First-principles data

r2SCAN meta-GGA predicts that Al1 Ti2 [Cmcm] has a N(E) within ~0.2 eV of EF of 0.891 states/eV per atom, a ħω_p (directional average) of 2.859 eV and a ρ0λ averaged over transport directions of 15.30 10⁻¹⁶ Ω m².
optB88-vdW predicts that Zr2CoNiGe2 [P21/c] (2 + 2 superlattice) has a N(E) within ~0.4 eV of EF of 0.666 states/eV per atom.
r²SCAN + SOC predicts that As2 Cu1 Ga3 Se2 [P-4m2] (remark: The undoped crystal's own electrons and holes change the coefficient by 10 μV/K or more up to 10¹⁹ per cm³ at 600 K and up to 10²⁰ at 900 K, and the second set's often at heavier doping and lower temperature too. Those values, of which some even have their sign reversed, hang on the gap, and on giving electrons and holes the same relaxation time. r2SCAN usually makes a gap too narrow. HSE06 gives these bands a gap of 0.91 eV) has an intrinsic σ/τ at 300 K of 0.0072 ×10¹⁸ per Ω m s, an intrinsic σ/τ at 600 K of 0.27 ×10¹⁸ per Ω m s and an intrinsic σ/τ at 900 K of 1.1 ×10¹⁸ per Ω m s.
r²SCAN+rVV10 predicts that glassy Se-Sb (23 at.% Sb, balance Se) (remark: a learned potential made the glass; its conductivities tend to be high) has a Cahill-Pohl lower limit to the thermal conductivity at 300 K of 0.26 W/mK, a Cahill minimum lattice thermal conductivity κ_min at high temperature of 0.26 W/mK, a vL of 2.20 km/s and a transverse speed of sound of 1.19 km/s.
r²SCAN + SOC gives holes in Cd1 Mg2 O3 [P-3m1] a S (300 K, doping 1e+18 cm⁻³) of 792 μV K⁻¹, a S (300 K, doping 1e+19 cm⁻³) of 594 μV K⁻¹, a S (300 K, doping 1e+20 cm⁻³) of 396 μV K⁻¹ and a S (300 K, doping 1e+21 cm⁻³) of 204 μV K⁻¹.
DFT (PBEsol) gives Ir1 Mn1 Sn1 Ti1 [F-43m] a lowest zone-center optical phonon frequency (negative if imaginary) of 193.7 cm⁻¹.
Boltzmann equation in PET-MAD, on a structure that the potential relaxed and DFT didn't predicts that Be2 S1 Se1 [P-4m2] (temperature: 300) has a Tr(κL)/3 at 300 K (BTE, ML interatomic potential) of 84.84 W/mK, a BTE-calculated κ_latt in the direction of easiest heat flow at 300 K (ML interatomic potential) of 92.14 W/mK, a Boltzmann-transport lattice thermal conductivity κl along the poorest-conducting direction at 300 K from a machine-learned force field of 70.26 W/mK, a max-to-min anisotropy ratio of the phonon thermal conductivity at 300 K from BTE calculations with a machine-learned force field of 1.31, an orientation-averaged phonon thermal conductivity at 300 K excluding phonon-isotope scattering (BTE with MLIP force constants) of 113.24 W/mK and an average phonon linewidth-to-frequency ratio at 300 K from the Boltzmann transport equation with a machine-learned interatomic potential of 0.24 %.
r2SCAN meta-GGA predicts that In1 Mg2 Sr3 [P-3m1] has an optical dielectric constant (real part, 633 nm) of -7.0 and an imaginary part of the relative permittivity at 633 nm of 16.